{"compound": "Ga2Pd4YCa", "space_group": "No. 187", "method": "r2SCAN", "unit cell volume [Å³]": 151.5, "number of atoms in the cell": 8}
{"compound": "SnSi7", "space_group": "No. 215", "method": "LDA", "unit cell volume [Å³]": 171.0, "number of formula units Z": 1}
{"compound": "CsF2", "space_group": "No. 139", "method": "PET-OMat-S (machine-learned potential)", "remark": "doubtful: it relaxed to a cell whose proportions differ from the given one's by over 8%", "unit cell volume [Å³]": 147.1, "number of formula units Z": 2, "volume per atom [Å³]": 24.52}
{"compound": "Sc3Pd2Al3Si", "space_group": "P-62m", "method": "PET-OMAD-S (machine-learned potential)", "unit cell volume (Z = 1) [Å³]": 154.7}
{"compound": "TiTl2Ge3O9", "space_group": "No. 176", "method": "r2SCAN", "unit cell volume [Å³]": 438.6, "number of formula units Z": 2, "volume per atom [Å³]": 14.62}
{"compound": "RhLaAs", "space_group": "No. 109", "method": "HSE06", "unit cell volume [Å³]": 261.1, "number of atoms in the cell": 12, "volume per atom [Å³]": 21.76}
{"compound": "Ir2La3", "space_group": "No. 167", "method": "r2SCAN", "unit cell volume (hexagonal axes, 30 atoms) [Å³]": 900.0}
{"compound": "SrCaF4", "space_group": "P4/mmm", "method": "LDA", "unit cell volume [Å³]": 83.97, "number of atoms in the cell": 6}
{"compound": "KNaCu2Se2", "space_group": "P-3m1", "method": "r2SCAN", "unit cell volume (6 atoms) [Å³]": 131.4}
{"compound": "Zr2TiZn", "space_group": "P42/mmc", "method": "r2SCAN+SOC", "unit cell volume (Z = 2) [Å³]": 153.4, "volume per atom [Å³]": 19.17}
{"compound": "Sn3S2Se", "space_group": "P-3m1", "method": "PET-OMat-S (machine-learned potential)", "unit cell volume [Å³]": 155.4, "number of formula units Z": 1}
{"compound": "In2Ag3Au3", "space_group": "No. 47", "method": "PBEsol", "unit cell volume [Å³]": 142.6, "number of atoms in the cell": 8, "volume per atom [Å³]": 17.83}